HSE06 run on glassy Si–La–Ta–O (23 at.% Si, 8.6 at.% La, 2.7 at.% Ta and 65.7 at.% O) (remark: a learned potential made the glass) finished: computed gap with tail states = 5.528 eV
HSE06 run on glassy Mg–Al–Si–O (22.5 at.% Mg, 14.7 at.% Al, 6.1 at.% Si and 56.7 at.% O) (remark: a learned potential made the glass) finished: computed gap with tail states = 4.795 eV
HSE06 run on amorphous Al63Si21Sc16 oxide (remark: a learned potential made the glass) finished: computed gap with tail states = 5.456 eV
HSE06 run on glassy Si–Ta–O–N (28.4 at.% Si, 6.2 at.% Ta, 50.9 at.% O and 14.4 at.% N) (remark: a learned potential made the glass) finished: computed gap with tail states = 3.469 eV
HSE06 run on amorphous Si92Al8 oxide (remark: a learned potential made the glass) finished: computed gap with tail states = 6.463 eV
r²SCAN run on glassy Al–Si–La–O (24.9 at.% Al, 8.8 at.% Si, 4.6 at.% La and 61.8 at.% O) (remark: a learned potential made the glass) finished: computed gap with tail states = 4.140 eV
HSE06 run on glassy Si–Al–O–N (34.3 at.% Si, 3.4 at.% Al, 39.9 at.% O and 22.4 at.% N) (remark: a learned potential made the glass) finished: computed gap with tail states = 4.492 eV